GaSrF₆ (R-3m, #166) by r²SCAN => ρλ along the worst axis 392 ×10⁻¹⁶ Ω m², transport spin polarization Pt -100 %